{"compound": "AlN", "method": "hybrid DFT (HSE06)", "volume of the unit cell (4 atoms) [Å³]": 41.48}
{"compound": "Au2HgGeS4", "space_group": "I-42m", "method": "SCAN", "volume of the unit cell [Å³]": 358.1, "number of formula units Z": 2, "volume per atom [Å³]": 22.38}
{"compound": "LaYN2", "space_group": "#129", "method": "r2SCAN+rVV10", "cell volume [Å³]": 133.0, "number of formula units Z": 2}
{"compound": "Ba4PBiO", "space_group": "#107", "method": "DFT (r2SCAN)", "cell volume V (Z = 2) [Å³]": 492.8}
{"compound": "yavapaiite (KFe(SO4)2)", "method": "r2SCAN+U", "volume of the unit cell [Å³]": 331.4, "number of atoms in the cell": 24}
{"compound": "Ba8PtAu2", "space_group": "#12", "method": "DFT (r2SCAN)", "cell volume V [Å³]": 1074, "number of formula units Z": 2}
{"compound": "Os3Ga2Sb5", "space_group": "#217", "method": "r2SCAN+rVV10", "cell volume (40 atoms) [Å³]": 779.6, "volume per atom [Å³]": 19.49}
{"compound": "HfSn2SiO8", "space_group": "#47", "method": "DFT (PBEsol)", "unit cell volume [Å³]": 135.0, "number of atoms in the cell": 12}
{"compound": "Ba3ZrSn2O9", "space_group": "#65", "method": "rigid-ion Morse (force field)", "unit cell volume (Z = 2) [Å³]": 428.7}
{"compound": "β-NaFeO2", "method": "DFT (PBE)", "cell volume V (Z = 4) [Å³]": 221.1}
{"compound": "Y4Al4O11", "space_group": "#1", "method": "DFT (r2SCAN)", "unit cell volume (19 atoms) [Å³]": 202.9}
{"compound": "VAu6Cu", "space_group": "#123", "method": "DFT (r2SCAN)", "unit cell volume [Å³]": 133.2, "number of formula units Z": 1}